Compound & Space group & expt. & Theory & Remark & Result \\
\hline
amorphous titanium silicon oxide (Ti0.72Si0.28O2) & - & - & r²SCAN+rVV10 & a learned potential made the glass & dens. 3.34 g/cm³ \\
MgVO2 & R-3m & - & r2SCAN meta-GGA & - & mass per unit volume 4.67 g/cm³; energy above the lowest-energy combination of other phases 17 meV per atom; E_coh 5.62 eV/atom \\
amorphous Si23Ag20S57 & - & - & r²SCAN+rVV10 & a learned potential made the glass & dens. 3.49 g/cm³ \\
cubic SbAs (antimony arsenide) & P2_13, No. 198 & SbAs (allemontite, R-3m): density = 6.15 g/cm³ & r²SCAN+rVV10 & - & mass per unit volume 5.80 g/cm³; E_coh 2.89 eV/atom \\
CuAsTe & Pnma & - & r²SCAN+rVV10 & - & mass per unit volume 6.06 g/cm³; energy above the lowest-energy combination of other phases -1 meV per atom; E_coh 3.28 eV/atom; total DOS at the Fermi energy 0.18 per eV per atom \\
a-HfLuSiOx (Hf:Lu:Si = 54:32:14) & - & - & r²SCAN+rVV10 & a learned potential made the glass & mass density ρ_m 8.449 g/cm³; Young modulus 120 GPa; average cation coordination number 5.97; bond length averaged over all bonds 2.109 Å; E_form -3.63 eV/atom \\
orthorhombic UAu4Ge2 (uranium gold germanide) & Cmmm, No. 65 & - & r2SCAN meta-GGA & - & mass per unit volume 14.29 g/cm³; energy above the lowest-energy combination of other phases 50 meV per atom; E_coh 4.06 eV/atom; total DOS at the Fermi energy 0.33 per eV per atom \\
monoclinic Ca2TaMoO6 (calcium tantalum molybdenum oxide) & P2_1/c, No. 14 & - & r²SCAN+U & - & mass per unit volume 6.14 g/cm³; energy above the lowest-energy combination of other phases -35 meV per atom \\
tetragonal Pb3SbTe2 & I4/mmm, No. 139 & - & r²SCAN+rVV10 & - & mass per unit volume 8.34 g/cm³; E_coh 3.14 eV/atom; total DOS at the Fermi energy 0.355 per eV per atom \\
orthorhombic Ca2MgBi2 intermetallic & Cmc2_1, No. 36 & - & r2SCAN meta-GGA & - & mass per unit volume 5.48 g/cm³; energy above the lowest-energy combination of other phases -20 meV per atom; E_coh 2.99 eV/atom \\
Ag2CuPO4 & P21/m & - & r²SCAN+rVV10 & - & mass per unit volume 6.20 g/cm³; energy above the lowest-energy combination of other phases 80 meV per atom; E_coh 4.44 eV/atom \\
CrUBr6 & C2/m & - & r²SCAN+U+rVV10 & - & mass per unit volume 5.06 g/cm³; energy of formation including the spin-orbit interaction -1.335 eV/atom \\